Simulation summary

orthorhombic TaFe5 (Cmmm); r²SCAN; Fermi-level DOS projected onto Ta 5d orbitals (per eV per Ta atom): 0.47; Fermi-level DOS projected onto Fe 3d orbitals (per eV per Fe atom): 0.39